First-principles data

We ran r2SCAN+rVV10 on Zn(IO3)(OH) (Cc) and found that its volume of the unit cell is 385.3 Å³ and its number of formula units Z is 4.

When WCoSi (P3₁12) is calculated with MACE-MPA-0 (machine-learned potential), the unit cell volume (9 atoms) is 113.8 Å³.

When Ce₁₅BiO₃₂ (Im-3m) is calculated with r2SCAN meta-GGA, the cell volume V (96 atoms) is 1287 Å³.

We ran r2SCAN+D3(BJ) on Rb₂AgAuS₂ (P-6m2) and found that its volume of the conventional unit cell (6 atoms) is 157.3 Å³.